Computed values

We ran r²SCAN on BaO5Si2 (Cmce) and found that its total spin moment is 0.00 μB/formula unit. We ran r2SCAN+U on CsF3Fe (Cmmm) and found that its net magnetisation is 0.00 μB per formula unit. We ran PBE on Nb5CrSn5 (Immm) (remark: another spin order may be lower) and found that its net magnetisation is 2.58 μB per formula unit. When C2GaPa2 (I4/mmm) is calculated with r²SCAN, the magnetic moment is 0.00 μB per formula unit. We ran r²SCAN on Ga2S3 (Imm2) and found that its magnetic moment is 0.00 μB/formula unit. When SnZr3 (Pm-3m) is calculated with r2SCAN+rVV10, the net moment per formula unit is 0.00 μB. When Br2Ca3Cu2O4 (I4/mmm) is calculated with rev-vdW-DF2, the total magnetic moment is 0.00 μB per formula unit. We ran r²SCAN on Co3Si2Y (P6/mmm) and found that its total magnetic moment per formula unit is 0.00 μB. When Co4PdPt2 (R3m) is calculated with PBEsol (remark: another spin order may be lower), the total spin moment is 8.04 μB per formula unit. When Ba2Na3NpSe6 (C2/m) is calculated with r2SCAN+rVV10, the magnetic moment is 0.00 μB/formula unit. When Ga11La6O28Ta (C2) is calculated with r²SCAN, the magnetic moment per formula unit is 0.00 μB. We ran r²SCAN on Nb3S5Sc (P3m1) and found that its net magnetisation is 0.00 μB per formula unit. We ran HSE06 on BrCl2CuIRb2 (Amm2) (remark: not the ground state; doubtful: two programs disagree under PBEsol) and found that its net magnetic moment is 1.00 μB/formula unit. We ran r²SCAN on Au4BiCe (F-43m) (remark: the magnetic order is undecided) and found that its magnetic moment is 0.00 μB/formula unit. We ran r2SCAN+rVV10 on Al2La3O9Ru (Cmmm) and found that its net moment is 0.48 μB/formula unit. We ran HSE06 on Co5Hf (Cmmm) (remark: doubtful: the cell isn't fully relaxed) and found that its net moment is 8.31 μB/formula unit. We ran r²SCAN on AlCsF6Mg (Imma) and found that its net magnetic moment is 0.00 μB/formula unit. When AuO4Sb (P2_1/c) is calculated with r²SCAN, the net moment is 0.00 μB/formula unit. We ran LDA on CrMo2Ru6Si3 (Immm) (remark: another spin order may be lower) and found that its magnetic moment is 2.28 μB per formula unit. We ran HSE06 on CuMoO4 (P2/c) (remark: other calculations of this phase find no net moment) and found that its magnetic moment is 1.00 μB per formula unit. When cubic OV is calculated with HSE03, the net magnetic moment is 0.00 μB/formula unit. We ran r2SCAN+U on Cu3NaO6Ti2 (C2/m) and found that its magnetic moment is 0.00 μB per formula unit. When RhSn (Pnma) is calculated with r²SCAN, the total magnetic moment per formula unit is 0.00 μB. When GeRhSc (P-62m) is calculated with r²SCAN, the magnetic moment is 0.00 μB per formula unit.